Calculated properties

crystal; space group; method; remark; calculated band gap with SOC [eV]; lab value
AuGe; P63/mmc; r2SCAN; -; 0.00; -
Rh4Zn2AlSn; P4/mmm; r2SCAN; -; 0.00; -
Cu2SnO3; Imm2; HSE06; -; 0.00; -
PtGeTe4; C2/m; HSE06; -; 0.00; -
Rb2Pt3PuO12; R-3m; r2SCAN; -; 0.00; -
DyNpPo4; Imm2; r²SCAN+rVV10; 4f levels left out; 0.00; -
Hf8MnNi2; C2/m; r2SCAN; -; 0.00; -
As16Te3; R-3m; r²SCAN+rVV10; -; 0.00; -
Sc4CoNi2Pt; R-3m; r2SCAN; -; 0.00; -
PuBe13 (plutonium beryllide); Fm-3c; r2SCAN; -; 0.00; band gap = 0 eV (a metal, no gap)
TiPTe; Immm; HSE06; -; 0.00; -
TiCuAuZn; F-43m; r2SCAN; -; 0.00; -